DFT results

Compound  Symmetry  Functional  Remark  Photon energy hν at the 1 per micron onset of direct absorption [eV]  Theoretical blueshift of the absorption onset from the bandgap [eV]  Photon energy hν at the 10 per micron onset of direct absorption [eV]  α at 589 nm (direct transitions only) [per μm]  Limiting efficiency of a 0.5-micrometre-thick solar cell based on the direct absorption spectrum [%]
Cs₂HgBr₂F₂  I4/mmm, No. 139  r2SCAN+rVV10 shifted to the HSE06 gap  -  4.16  0.78  4.64  0.00  0.0
Nd₂Fe₂O₃Se₂  I4/mmm, No. 139  r2SCAN shifted to the HSE06 gap  4f levels left out  3.25  0.35  3.29  0.00  2.4
C8H4K2O4  P21/c  r2SCAN+rVV10 shifted to the HSE06 gap  -  4.60  0.07  4.70  0.00  0.0
Li₂Ti₃O₇  P2₁/m, No. 11  r2SCAN shifted to the HSE06 gap  -  4.85  0.04  5.11  0.00  0.0